Calculated properties

In2ZnO4 (space group #62), absolute temperature 600 K by r2SCAN => lattice thermal conductivity κL 3.1 W/m·K, isotope-pure lattice thermal conductivity (LTC) 3.1 W/m·K, polycrystalline lattice thermal conductivity (100 nm grain size) 2.6 W/m·K, lattice thermal diffusivity 1.0 mm²/s, volumetric heat capacity at constant volume 3.03 MJ/(m³ K), heat-capacity-weighted anharmonic linewidth (% of frequency) 4.7
PuBr3-type DyCl3, absolute temperature 600 K by r2SCAN+rVV10 => a-axis lattice thermal conductivity 2.5 W/m·K
MgSrBaSb2 (space group #36), absolute temperature 300 K by r2SCAN+rVV10 => a-axis lattice thermal conductivity 2.6 W/m·K, b-direction phonon thermal conductivity kph 1.5 W/m·K, c-axis phonon thermal conductivity kph 1.8 W/m·K
RuInO4 (space group #14), absolute temperature 300 K by r2SCAN => lattice thermal conductivity κL 12 W/m·K, isotope-pure lattice thermal conductivity (LTC) 12 W/m·K, polycrystalline lattice thermal conductivity (100 nm grain size) 7.1 W/m·K, lattice thermal diffusivity 4.4 mm²/s, volumetric heat capacity at constant volume 2.69 MJ/(m³ K), heat-capacity-weighted anharmonic linewidth (% of frequency) 1.5
GaMg2CuSe4 (space group #121), absolute temperature 300 K by r2SCAN => lattice thermal conductivity κL 5.8 W/m·K, isotope-pure lattice thermal conductivity (LTC) 5.9 W/m·K, polycrystalline lattice thermal conductivity (100 nm grain size) 3.0 W/m·K, lattice thermal diffusivity 3.6 mm²/s, volumetric heat capacity at constant volume 1.61 MJ/(m³ K), heat-capacity-weighted anharmonic linewidth (% of frequency) 1.6
AlZn2AgS4 (space group #121), absolute temperature 600 K by r2SCAN => lattice thermal conductivity κL 1.8 W/m·K, isotope-pure lattice thermal conductivity (LTC) 1.8 W/m·K, polycrystalline lattice thermal conductivity (100 nm grain size) 1.2 W/m·K, lattice thermal diffusivity 0.92 mm²/s, volumetric heat capacity at constant volume 1.97 MJ/(m³ K), heat-capacity-weighted anharmonic linewidth (% of frequency) 4.8
AlGaMgTe4 (space group #82), absolute temperature 300 K by r2SCAN+rVV10 => lattice thermal conductivity κL 4.3 W/m·K, isotope-pure lattice thermal conductivity (LTC) 4.4 W/m·K, polycrystalline lattice thermal conductivity (100 nm grain size) 2.5 W/m·K, lattice thermal diffusivity 3.6 mm²/s, volumetric heat capacity at constant volume 1.21 MJ/(m³ K), heat-capacity-weighted anharmonic linewidth (% of frequency) 0.84
CrScZnS4 (space group #74), absolute temperature 300 K by r2SCAN => lattice thermal conductivity κL 11 W/m·K, isotope-pure lattice thermal conductivity (LTC) 12 W/m·K, polycrystalline lattice thermal conductivity (100 nm grain size) 4.8 W/m·K, lattice thermal diffusivity 6.0 mm²/s, volumetric heat capacity at constant volume 1.92 MJ/(m³ K), heat-capacity-weighted anharmonic linewidth (% of frequency) 1.2
CrPS4 (space group #12), absolute temperature 600 K by r2SCAN+rVV10 => lattice thermal conductivity κL 4.9 W/m·K, isotope-pure lattice thermal conductivity (LTC) 5.0 W/m·K, polycrystalline lattice thermal conductivity (100 nm grain size) 3.4 W/m·K, lattice thermal diffusivity 2.5 mm²/s, volumetric heat capacity at constant volume 1.95 MJ/(m³ K), heat-capacity-weighted anharmonic linewidth (% of frequency) 1.5
LiYSiO4 (space group P21/c), at 600 K by r2SCAN => a-axis lattice thermal conductivity 4.0 W/m·K, b-direction phonon thermal conductivity kph 3.5 W/m·K, c-axis phonon thermal conductivity kph 3.1 W/m·K
orthorhombic perovskite CoDyO3, absolute temperature 300 K by r2SCAN+U => lattice thermal conductivity κL 10 W/m·K, isotope-pure lattice thermal conductivity (LTC) 10 W/m·K, polycrystalline lattice thermal conductivity (100 nm grain size) 5.9 W/m·K, lattice thermal diffusivity 3.4 mm²/s, volumetric heat capacity at constant volume 3.04 MJ/(m³ K), heat-capacity-weighted anharmonic linewidth (% of frequency) 1.4
In5CuS8 (space group #5), absolute temperature 600 K by r2SCAN => lattice thermal conductivity κL 2.1 W/m·K, isotope-pure lattice thermal conductivity (LTC) 2.2 W/m·K, polycrystalline lattice thermal conductivity (100 nm grain size) 1.4 W/m·K, lattice thermal diffusivity 1.3 mm²/s, volumetric heat capacity at constant volume 1.63 MJ/(m³ K), heat-capacity-weighted anharmonic linewidth (% of frequency) 4.0
iridarsenite (IrAs2) (space group P21/c), at 300 K by r2SCAN => a-axis lattice thermal conductivity 28 W/m·K, b-direction phonon thermal conductivity kph 31 W/m·K, c-axis phonon thermal conductivity kph 31 W/m·K
CoP2O6 (space group C2/c), at 600 K by r2SCAN+U => lattice thermal conductivity κL 2.7 W/m·K, isotope-pure lattice thermal conductivity (LTC) 2.7 W/m·K, polycrystalline lattice thermal conductivity (100 nm grain size) 2.5 W/m·K, lattice thermal diffusivity 0.89 mm²/s, volumetric heat capacity at constant volume 3.08 MJ/(m³ K), heat-capacity-weighted anharmonic linewidth (% of frequency) 4.3
SnPdS (space group #198), absolute temperature 300 K by r2SCAN => lattice thermal conductivity κL 12 W/m·K, isotope-pure lattice thermal conductivity (LTC) 12 W/m·K, polycrystalline lattice thermal conductivity (100 nm grain size) 5.2 W/m·K, lattice thermal diffusivity 6.1 mm²/s, volumetric heat capacity at constant volume 1.97 MJ/(m³ K), heat-capacity-weighted anharmonic linewidth (% of frequency) 0.61
monoclinic Pt3Si, absolute temperature 600 K by r2SCAN (remark: metallic, and in good metals electrons carry most of the heat; by r2SCAN, their part is 26 W/(m K) at 300 K; the lattice part leaves out scattering by electrons, so may be too high) => lattice thermal conductivity κL 1.4 W/m·K, isotope-pure lattice thermal conductivity (LTC) 1.4 W/m·K, polycrystalline lattice thermal conductivity (100 nm grain size) 1.2 W/m·K, lattice thermal diffusivity 0.50 mm²/s, volumetric heat capacity at constant volume 2.73 MJ/(m³ K), heat-capacity-weighted anharmonic linewidth (% of frequency) 5.6
SrLaCoO4 (space group Cmcm), at 300 K by r2SCAN+U => lattice thermal conductivity κL 4.4 W/m·K, isotope-pure lattice thermal conductivity (LTC) 4.4 W/m·K, polycrystalline lattice thermal conductivity (100 nm grain size) 3.3 W/m·K, lattice thermal diffusivity 1.6 mm²/s, volumetric heat capacity at constant volume 2.67 MJ/(m³ K), heat-capacity-weighted anharmonic linewidth (% of frequency) 3.5
wolframite-type MoMnO4 (space group #13), absolute temperature 300 K by r2SCAN+U => a-axis lattice thermal conductivity 4.5 W/m·K, b-direction phonon thermal conductivity kph 2.7 W/m·K, c-axis phonon thermal conductivity kph 7.1 W/m·K
BeSrF4 (space group #14), absolute temperature 300 K by r2SCAN => a-axis lattice thermal conductivity 1.3 W/m·K, b-direction phonon thermal conductivity kph 1.3 W/m·K, c-axis phonon thermal conductivity kph 1.3 W/m·K
CrFeY2O6 (space group #14), absolute temperature 300 K by r2SCAN+U => lattice thermal conductivity κL 6.6 W/m·K, isotope-pure lattice thermal conductivity (LTC) 6.6 W/m·K, polycrystalline lattice thermal conductivity (100 nm grain size) 4.3 W/m·K, lattice thermal diffusivity 2.3 mm²/s, volumetric heat capacity at constant volume 2.89 MJ/(m³ K), heat-capacity-weighted anharmonic linewidth (% of frequency) 1.9
AlAgS2 (space group #33), absolute temperature 300 K by r2SCAN => a-axis lattice thermal conductivity 1.0 W/m·K, b-direction phonon thermal conductivity kph 1.0 W/m·K, c-axis phonon thermal conductivity kph 1.0 W/m·K
Ti2FeO5 (space group #15), absolute temperature 300 K by r2SCAN+U => lattice thermal conductivity κL 6.0 W/m·K, isotope-pure lattice thermal conductivity (LTC) 6.1 W/m·K, polycrystalline lattice thermal conductivity (100 nm grain size) 4.5 W/m·K, lattice thermal diffusivity 2.1 mm²/s, volumetric heat capacity at constant volume 2.92 MJ/(m³ K), heat-capacity-weighted anharmonic linewidth (% of frequency) 3.0
AlGaCu2Se4 (space group #82), absolute temperature 300 K by r2SCAN => a-axis lattice thermal conductivity 6.7 W/m·K, b-direction phonon thermal conductivity kph 6.7 W/m·K, c-axis phonon thermal conductivity kph 6.8 W/m·K
Ca5V3O13 (space group P63/m), at 300 K by r2SCAN => lattice thermal conductivity κL 1.4 W/m·K, isotope-pure lattice thermal conductivity (LTC) 1.4 W/m·K, polycrystalline lattice thermal conductivity (100 nm grain size) 1.3 W/m·K, lattice thermal diffusivity 0.61 mm²/s, volumetric heat capacity at constant volume 2.29 MJ/(m³ K), heat-capacity-weighted anharmonic linewidth (% of frequency) 5.5